Calculated properties

With r2SCAN+U, we obtain for Ni2Ca2O5 (No. 55) a zz component of the Ca electric-field-gradient tensor in its principal axis system of 2.56 ×10²¹ V/m², a Ca-site field-gradient asymmetry parameter of 0.01, an unsigned quadrupole coupling constant (QCC) of Ca of 2.52 MHz, a Ca NQR frequency ν_NQR (highest line) of 0.540 MHz, a zz component of the Ni electric-field-gradient tensor in its principal axis system of 2.57 ×10²¹ V/m² and a Ni-site field-gradient asymmetry parameter of 0.05. Calculations on Al5Zn (No. 38) with r2SCAN meta-GGA yield a zz component of the Zn electric-field-gradient tensor in its principal axis system of -0.88 ×10²¹ V/m², a Zn-site field-gradient asymmetry parameter of 0.51, an unsigned quadrupole coupling constant (QCC) of Zn of 2.58 MHz and a Zn NQR frequency ν_NQR (highest line) of 0.741 MHz. With r2SCAN meta-GGA, we obtain for ordered CoGa0.75Al0.25 (No. 123) a zz component of the Al electric-field-gradient tensor in its principal axis system of 0.57 ×10²¹ V/m², an Al-site field-gradient asymmetry parameter of 0.00, an unsigned quadrupole coupling constant (QCC) of Al of 2.03 MHz and an Al NQR frequency ν_NQR (highest line) of 0.608 MHz. With r2SCAN meta-GGA, we obtain for AlPd (No. 198) a zz component of the Al electric-field-gradient tensor in its principal axis system of -1.70 ×10²¹ V/m², an Al-site field-gradient asymmetry parameter of 0.00, an unsigned quadrupole coupling constant (QCC) of Al of 6.02 MHz and an Al NQR frequency ν_NQR (highest line) of 1.81 MHz.